Computed values

Crystal  Symmetry  Theory  Result
tetragonal AuAg<sub>3</sub>Ba  I4mm  r2SCAN meta-GGA  Ba-site V<sub>zz</sub> 1.82 ×10²¹ V/m²; EFG asymmetry parameter η at the Ba site 0.00; Ba quadrupolar coupling constant C<sub>Q</sub> (absolute value) 10.4 MHz; highest ν<sub>NQR</sub>(Ba) 5.21 MHz
tetragonal Al<sub>4</sub>AuPd<sub>3</sub>Ca<sub>2</sub>  P-4m2  r2SCAN meta-GGA  Ca-site V<sub>zz</sub> 0.74 ×10²¹ V/m²; EFG asymmetry parameter η at the Ca site 0.04; Ca quadrupolar coupling constant C<sub>Q</sub> (absolute value) 0.726 MHz; highest ν<sub>NQR</sub>(Ca) 0.155 MHz
rhombohedral Al<sub>9</sub>CaSr<sub>4</sub>  R-3m  r2SCAN meta-GGA  Ca-site V<sub>zz</sub> 0.25 ×10²¹ V/m²; EFG asymmetry parameter η at the Ca site 0.00; Ca quadrupolar coupling constant C<sub>Q</sub> (absolute value) 0.249 MHz; highest ν<sub>NQR</sub>(Ca) 0.053 MHz
monoclinic NbTiSc<sub>2</sub>N<sub>4</sub>  P2/m  r2SCAN meta-GGA  Ti-site V<sub>zz</sub> -1.15 ×10²¹ V/m²; EFG asymmetry parameter η at the Ti site 0.47; Ti quadrupolar coupling constant C<sub>Q</sub> (absolute value) 6.85 MHz; highest ν<sub>NQR</sub>(Ti) 1.43 MHz; Nb-site V<sub>zz</sub> -1.89 ×10²¹ V/m²; EFG asymmetry parameter η at the Nb site 0.88
monoclinic HfCu<sub>2</sub>Te<sub>2</sub>Se  C2/m  r2SCAN meta-GGA  Hf-site V<sub>zz</sub> -11.8 ×10²¹ V/m²; EFG asymmetry parameter η at the Hf site 0.26; Hf quadrupolar coupling constant C<sub>Q</sub> (absolute value) 962 MHz; highest ν<sub>NQR</sub>(Hf) 205 MHz; Se-site V<sub>zz</sub> -11.1 ×10²¹ V/m²; EFG asymmetry parameter η at the Se site 0.57
monoclinic C<sub>10</sub>H<sub>6</sub>Br<sub>2</sub>Cl<sub>2</sub>CuI<sub>2</sub>N<sub>2</sub>  C2/c  r²SCAN+rVV10  Cu-site V<sub>zz</sub> -9.70 ×10²¹ V/m²; EFG asymmetry parameter η at the Cu site 0.56; Cu quadrupolar coupling constant C<sub>Q</sub> (absolute value) 51.6 MHz; highest ν<sub>NQR</sub>(Cu) 27.1 MHz; N-site V<sub>zz</sub> -4.90 ×10²¹ V/m²; EFG asymmetry parameter η at the N site 0.28
hexagonal Ta<sub>7</sub>InO<sub>19</sub>  P-6c2  r2SCAN meta-GGA  In-site V<sub>zz</sub> 4.20 ×10²¹ V/m²; EFG asymmetry parameter η at the In site 0.00; In quadrupolar coupling constant C<sub>Q</sub> (absolute value) 78.5 MHz; highest ν<sub>NQR</sub>(In) 13.1 MHz
orthorhombic Ga<sub>5</sub>Pd<sub>4</sub>Y<sub>2</sub>  Fmmm  r2SCAN meta-GGA  Y-site V<sub>zz</sub> 10.6 ×10²¹ V/m²; EFG asymmetry parameter η at the Y site 0.10; Pd-site V<sub>zz</sub> -3.02 ×10²¹ V/m²; EFG asymmetry parameter η at the Pd site 0.76; Pd quadrupolar coupling constant C<sub>Q</sub> (absolute value) 48.2 MHz; highest ν<sub>NQR</sub>(Pd) 13.3 MHz
BaIr2P2  I4/mmm  r2SCAN meta-GGA  Ba-site V<sub>zz</sub> -8.01 ×10²¹ V/m²; EFG asymmetry parameter η at the Ba site 0.00; Ba quadrupolar coupling constant C<sub>Q</sub> (absolute value) 45.7 MHz; highest ν<sub>NQR</sub>(Ba) 22.9 MHz; P-site V<sub>zz</sub> -3.51 ×10²¹ V/m²; EFG asymmetry parameter η at the P site 0.00
tetragonal BiIn<sub>2</sub>Pt<sub>8</sub>  P4/mmm  r2SCAN meta-GGA  In-site V<sub>zz</sub> -0.79 ×10²¹ V/m²; EFG asymmetry parameter η at the In site 0.00; In quadrupolar coupling constant C<sub>Q</sub> (absolute value) 14.7 MHz; highest ν<sub>NQR</sub>(In) 2.45 MHz; Bi-site V<sub>zz</sub> -11.3 ×10²¹ V/m²; EFG asymmetry parameter η at the Bi site 0.00
C5H9NO2PbS  P21  r²SCAN+rVV10  N-site V<sub>zz</sub> -5.96 ×10²¹ V/m²; EFG asymmetry parameter η at the N site 0.50; N quadrupolar coupling constant C<sub>Q</sub> (absolute value) 2.95 MHz; highest ν<sub>NQR</sub>(N) 2.58 MHz; Pb-site V<sub>zz</sub> -29.6 ×10²¹ V/m²; EFG asymmetry parameter η at the Pb site 0.09
CdZnO2  I-42d  r2SCAN meta-GGA  O-site V<sub>zz</sub> -0.92 ×10²¹ V/m²; EFG asymmetry parameter η at the O site 0.16; O quadrupolar coupling constant C<sub>Q</sub> (absolute value) 0.568 MHz; highest ν<sub>NQR</sub>(O) 0.170 MHz